First-principles data

We ran r2SCAN+rVV10 with HSE06 band edges on Ca₂ZnN₂(001) [I4/mmm] on titanium dioxide (112) [I4₁/amd] and found that its valence offset (film less substrate) is 3.17 eV and its conduction offset (film less substrate) is 1.18 eV.
When SrMg2Au (Cmcm) is calculated with PBEsol + SOC, the resistivity rise at 300 K is 0.35 % per K, the resistivity at 77 K is 4.5 μΩ cm, the resistivity of 8nm wire along best of three axes at 300 K is 29 μΩ cm, the current weighted mean free path at 300 K is 9.1 nm, the Drude lifetime at 300 K is 15 fs and the electronic thermal conductivity by Wiedemann Franz at 300 K is 30 W/(m K).
We ran r2SCAN+U shifted to the HSE06 gap on Ba₃MgU₂O₉ (P3̄m1) and found that its refractive index at 589 nm (across c) is 2.05 and its refractive index at 589 nm (along c) is 2.06.
We ran DFT (r2SCAN) on HoRu₃B₂ (P6/mmm) and found that its bulk modulus is 240 GPa.